Simulation summary

With r2SCAN with HSE06 band edges, we obtain for the Li_Zn defect in monoclinic Y2ZnO4 (C2/m) an acceptor level (−/0) above E_v of 1.00 eV and an acceptor level (−/0) below E_c of 3.63 eV.
With r²SCAN, we obtain for Ba3ZnRu2O9 (P63/mmc) a mean on-site force constant Φ_ii of Ba of 90 N/m, a mean on-site force constant Φ_ii of Zn of 115 N/m, a mean on-site force constant Φ_ii of Ru of 558 N/m and a mean on-site force constant Φ_ii of O of 169 N/m.
With r²SCAN, we obtain for tetragonal TaAu3 (I4/mmm) a shear modulus of 53 GPa and a Young's modulus (Y) of 147 GPa.
With r2SCAN+U+rVV10, we obtain for CuCrF8 (Cmcm) a theoretical lowest direct bandgap of 1.14 eV.
With HSE06, we obtain for perovskite KCuF3 (I4/mcm) (remark: the highest of several in any direction) an ω_LO(q → 0) of 546 cm^-1.
With r²SCAN, we obtain for Ti4RhAu (P4/mmm) a theoretical E_gap with SO coupling of 0.00 eV.
With r²SCAN, we obtain for rhombohedral Mn2PtAuSb2 (R3m) a bulk modulus B of 102 GPa.
Calculations on hexagonal GdAgSi (P-62m) with r²SCAN yield a gadolinium 5d density of states at the Fermi energy per eV per gadolinium atom of 0.16, a gadolinium 4f density of states at the Fermi energy per eV per gadolinium atom of 0.008, a silver 4d density of states at the Fermi energy per eV per silver atom of 0.021 and a silicon 3p density of states at the Fermi energy per eV per silicon atom of 0.11.
With r²SCAN, we obtain for tetragonal MgZr4Rh (P4/mmm) a shear modulus of 35.4 GPa, a Young's modulus (Y) of 93.7 GPa, a Poisson's ratio of 0.32, a D_calc of 6.40 g/cm^3, a bulk modulus −V(∂P/∂V) of 80.7 GPa and an A^U of 2.9.
Calculations on monoclinic TaMoC (C2/m) with r²SCAN yield a formation energy from the elements of -0.41 eV per atom.
Calculations on monoclinic Au3Cu7 (C2/m) with PET-OMAD-S (machine-learned potential) yield a formation energy from the elements of -0.04 eV per atom.
Calculations on monoclinic Bi10Mo3O24 (C2) with r²SCAN (remark: signs depend on the cell's orientation) yield an e14 of -0.30 C m⁻², an e16 of 0.04 C m⁻², an e21 of -0.15 C m⁻², an e22 of -0.41 C m⁻², an e23 of -0.08 C m⁻² and an e25 of 0.16 C m⁻².